{"formula": "tetragonal ZnErAsO", "sg": "#129", "xc": "hybrid DFT (HSE06)", "intrinsic carrier concentration at 900 K [per cm³]": 3.4e+15}
{"formula": "monoclinic CuY2Se4", "sg": "#11", "xc": "hybrid DFT (HSE06)", "calculated bandgap [eV]": 0.00}
{"formula": "trigonal SnRhAcO6", "sg": "#163", "xc": "DFT (r2SCAN)", "volume [A^3/atom]": 14.6}
{"formula": "spinel zinc thiochromite", "xc": "r2SCAN + SOC", "orbital contribution to the Cr magnetic moment with spins oriented along the a axis [Bohr magnetons]": -0.019}
{"formula": "Ni15O28", "sg": "P1", "xc": "r2SCAN+U", "band gap pressure coefficient [meV/GPa]": -50.4, "calculated bandgap volume deformation potential αV [eV]": 1.72, "volume scaling exponent of the magnetic moment": -0.11, "inverse volume compressibility [GPa]": 34.1}
{"formula": "La2Fe3IrGe4", "sg": "P-4m2", "xc": "DFT (r2SCAN)", "electron occupation of the 5d subshell per iridium atom": 8.1, "occupied Ir 5d band centre relative to EF [eV]": -3.10, "electron occupation of the 4s subshell per germanium atom": 1.4, "occupied Ge 4s band centre relative to EF [eV]": -9.19, "electron occupation of the 4p subshell per germanium atom": 3.1, "occupied Ge 4p band centre relative to EF [eV]": -3.26}
{"formula": "CaLa2PtO6", "sg": "P21/c", "case": "at 600 K", "xc": "DFT (r2SCAN)", "force from third-order IFCs as % of that from second-order IFCs at classical thermal displacements": 22, "percentage of the inverse lifetime of heat-carrying phonons due to four-phonon collisions": 16, "coherences' conductivity κC as a percentage of total lattice thermal conductivity": 28}
{"formula": "Mn5Ga2Si", "sg": "I4/mmm", "xc": "DFT (r2SCAN)", "remark": "the magnetic order is undecided", "net spin moment [μB per atom]": 0.84}